First-principles data

KPaO3 in Pm-3m by r2SCAN => density 6.39 g cm⁻³, cohesive energy of the solid 6.52 eV/atom
orthorhombic SnBaLi<sub>2</sub> in Pmmn by PBE => density 3.92 g cm⁻³, E<sub>compound</sub> − E<sub>competing</sub> phases -31 meV/atom, cohesive energy of the solid 2.55 eV/atom, electronic density of states at the Fermi level N(E<sub>F</sub>) 0.11 per eV per atom
B2O3 in P61 by r2SCAN => density 3.22 g cm⁻³, E<sub>compound</sub> − E<sub>competing</sub> phases 86 meV/atom, cohesive energy of the solid 6.64 eV/atom; vs experimental value: B2O3 (amorphous): density = 1.85 g/cm³ (glass); B2O3 (phase not stated): cohesive energy = 3145.7 kJ/mol (298.15 K, enthalpy of atomisation at 298 K)
CsScI₃ in P6₃/mmc, No. 194 by r²SCAN+rVV10 => density 4.72 g cm⁻³, E<sub>compound</sub> − E<sub>competing</sub> phases -9 meV/atom, electronic density of states at the Fermi level N(E<sub>F</sub>) 0.41 per eV per atom
rhombohedral Ta<sub>6</sub>ZrB<sub>4</sub>C<sub>5</sub> in R-3m by r2SCAN => density 12.58 g cm⁻³, E<sub>compound</sub> − E<sub>competing</sub> phases 7 meV/atom, cohesive energy of the solid 8.03 eV/atom, electronic density of states at the Fermi level N(E<sub>F</sub>) 0.24 per eV per atom
KNa3O2 in C2/m by r2SCAN => density 2.30 g cm⁻³, cohesive energy of the solid 2.84 eV/atom
MgIn2Se4 in R-3m by r2SCAN => density 4.84 g cm⁻³, E<sub>compound</sub> − E<sub>competing</sub> phases -16 meV/atom, cohesive energy of the solid 3.31 eV/atom
tetragonal ReTaNiO<sub>6</sub> in P4<sub>2</sub>nm by r2SCAN => density 8.80 g cm⁻³, cohesive energy of the solid 6.23 eV/atom, electronic density of states at the Fermi level N(E<sub>F</sub>) 0.067 per eV per atom
KVO2 in I-42d by PBE => density 3.15 g cm⁻³, E<sub>compound</sub> − E<sub>competing</sub> phases 168 meV/atom, cohesive energy of the solid 5.07 eV/atom, electronic density of states at the Fermi level N(E<sub>F</sub>) 0.23 per eV per atom
triclinic (C<sub>6</sub>H<sub>4</sub>O<sub>2</sub>)(Cl<sub>2</sub>) in P-1 by r²SCAN+D4 => density 1.54 g cm⁻³, E<sub>compound</sub> − E<sub>competing</sub> phases 409 meV/atom
tetragonal NaAgC<sub>2</sub>O<sub>6</sub> in I4/mmm by r2SCAN => density 2.06 g cm⁻³, E<sub>compound</sub> − E<sub>competing</sub> phases 75 meV/atom, cohesive energy of the solid 4.78 eV/atom
hexagonal Cd<sub>3</sub>Pd<sub>2</sub>Np in P6/mmm by PBE => density 10.14 g cm⁻³, E<sub>compound</sub> − E<sub>competing</sub> phases 152 meV/atom, cohesive energy of the solid 2.61 eV/atom, electronic density of states at the Fermi level N(E<sub>F</sub>) 0.91 per eV per atom
LiNbO3-type nickel(II) titanate by r²SCAN+rVV10 => density 5.18 g cm⁻³, E<sub>compound</sub> − E<sub>competing</sub> phases -10 meV/atom, cohesive energy of the solid 6.20 eV/atom; vs experimental value: NiTiO3 (R-3): density = 5.097 g/cm³
cubic MgTb in Pm-3m by PBE => density 5.55 g cm⁻³, E<sub>compound</sub> − E<sub>competing</sub> phases -26 meV/atom, electronic density of states at the Fermi level N(E<sub>F</sub>) 1.34 per eV per atom
rhombohedral MgLi<sub>6</sub>O in R-3m by r²SCAN+rVV10 => density 1.05 g cm⁻³, E<sub>compound</sub> − E<sub>competing</sub> phases 65 meV/atom, cohesive energy of the solid 2.50 eV/atom, electronic density of states at the Fermi level N(E<sub>F</sub>) 0.27 per eV per atom
rhombohedral MoTeSe in R3m by r²SCAN+rVV10 => density 7.24 g cm⁻³, E<sub>compound</sub> − E<sub>competing</sub> phases 30 meV/atom, cohesive energy of the solid 4.24 eV/atom, electronic density of states at the Fermi level N(E<sub>F</sub>) 0.03 per eV per atom
Nb5Sb4 in I4/m by r2SCAN => density 8.18 g cm⁻³, E<sub>compound</sub> − E<sub>competing</sub> phases -24 meV/atom, cohesive energy of the solid 5.07 eV/atom, electronic density of states at the Fermi level N(E<sub>F</sub>) 0.46 per eV per atom; vs experimental value: density = 8.17 g/cm³
tetragonal BaB<sub>2</sub>Se<sub>4</sub> in I422 by r2SCAN => density 4.53 g cm⁻³, E<sub>compound</sub> − E<sub>competing</sub> phases 16 meV/atom, cohesive energy of the solid 4.36 eV/atom
LiGaGe in P63mc by r2SCAN => density 4.85 g cm⁻³, E<sub>compound</sub> − E<sub>competing</sub> phases 9 meV/atom, cohesive energy of the solid 3.08 eV/atom, electronic density of states at the Fermi level N(E<sub>F</sub>) 0.01 per eV per atom; vs experimental value: density = 4.84 g/cm³ (hexagonal, from lattice constants)
orthorhombic SnCdCa in Pnma by PBE => density 5.51 g cm⁻³, cohesive energy of the solid 2.44 eV/atom, electronic density of states at the Fermi level N(E<sub>F</sub>) 0.23 per eV per atom
monoclinic Ho<sub>4</sub>B<sub>2</sub>O<sub>9</sub> in C2 by PBE => density 7.10 g cm⁻³, E<sub>compound</sub> − E<sub>competing</sub> phases 37 meV/atom
BaSr5 in Cmmm by r2SCAN => density 2.73 g cm⁻³, cohesive energy of the solid 1.82 eV/atom
tetragonal SnZnThO in P4/nmm by r2SCAN => density 9.15 g cm⁻³, E<sub>compound</sub> − E<sub>competing</sub> phases 81 meV/atom, cohesive energy of the solid 5.11 eV/atom, electronic density of states at the Fermi level N(E<sub>F</sub>) 0.08 per eV per atom
cubic Cs<sub>8</sub>O in Fm-3m by r2SCAN => density 2.14 g cm⁻³, E<sub>compound</sub> − E<sub>competing</sub> phases 48 meV/atom, cohesive energy of the solid 1.28 eV/atom, electronic density of states at the Fermi level N(E<sub>F</sub>) 0.83 per eV per atom